Calculations on Al2RhTa (P4/mmm, no. 123) with DFT (LDA) yield a conventional cell volume of 58.79 Å³ and a number of formula units Z of 1.
With r²SCAN+SOC, we obtain for Al4Rh6WMo (I4/mmm, no. 139) a conventional cell volume of 327.1 Å³, a number of formula units Z of 2 and a volume per atom of 13.63 Å³.